Al2 As2 In1 P1 (I-4m2, tetragonal), -0.75% (001) biaxial strain
functional: PBEsol
strain perpendicular to the (001) plane: 0.817 %

B1 Ga1 P2 (P-4m2, tetragonal), -0.5% (001) biaxial strain
functional: PBEsol
strain perpendicular to the (001) plane: 0.325 %